DFT results

In₃Zr₈Mg₂Na₂N₄ (P3m1) by DFT-r2SCAN => unit cell volume (Z = 1) 367.5 Å³
AgCs₂PS₄ (P2₁/m) by r2SCAN+rVV10 => cell volume (Z = 2) 485.3 Å³
Zn₄Pt₅Mg (P4/mmm) by DFT-r2SCAN => conventional cell volume (10 atoms) 144.0 Å³
AlGa₆La₂ (P3̄m1) by DFT-r2SCAN => unit cell volume (Z = 1) 184.7 Å³, volume per atom 20.52 Å³
Cu₃Ba₂O₄Cl₂ (I4/mmm) by r2SCAN+U => volume of the unit cell 426.1 Å³, number of formula units Z 2, volume per atom 19.37 Å³
NiInO₃ (Pnma) by DFT-r2SCAN => unit-cell volume 201.1 Å³, number of atoms in the cell 20
Be2PdS3 (P42/mmc) by DFT-HSE06 => conventional cell volume (Z = 2) 189.0 Å³, volume per atom 15.75 Å³
Ni₄Pt₅ (C2/m) by MEAM (force field) => volume of the conventional unit cell 239.4 Å³, number of atoms in the cell 18
Li₂KRbSe₂ (P4mm) by DFT-PBEsol => unit cell volume 149.4 Å³, number of formula units Z 1
PbBiO2F (P3m1) by r2SCAN+rVV10 => unit-cell volume 82.90 Å³, number of atoms in the cell 5, volume per atom 16.58 Å³
CS₂ (P4₂/mnm) by r2SCAN+D3(BJ) => cell volume 161.6 Å³, number of atoms in the cell 6
Yb₂SrLi₄P₄ (Immm) by DFT-r2SCAN => unit-cell volume (Z = 2) 402.4 Å³
C₁₄H₁₄PtO₁₆ (P1̄) by vdW-DF => unit cell volume 453.3 Å³, number of atoms in the cell 45, volume per atom 10.07 Å³
BiSn₃Ni₃ (Cm) by DFT-PBEsol => cell volume 255.0 Å³, number of atoms in the cell 14
GaInAg₂S₄ (I4̄) by DFT-PBEsol => unit cell volume 358.0 Å³, number of atoms in the cell 16, volume per atom 22.38 Å³
Zr₃S₃Se₂Te (R3) by rVV10 => cell volume V (hexagonal axes, 27 atoms) 693.6 Å³